Simulation summary

r²SCAN predicts that Zr3As (zirconium arsenide) (#82) has a DOS near E_F (about ±0.4 eV) of 0.745 states/eV per atom.
AM05 gives LiHfIrSn (F-43m) a static relative permittivity of 25.8.
r²SCAN predicts that K5AmMo4O16 (potassium americium molybdenum oxide) (#10) has a Bader volume averaged over K sites of 19.4 Å3, a Bader volume averaged over Am sites of 18.6 Å3, a Bader volume averaged over Mo sites of 10.8 Å3 and a Bader volume averaged over O sites of 17.3 Å3.
GGA-PBEsol gives Cd2PAt (#122) an electron band mass of 0.06 m₀.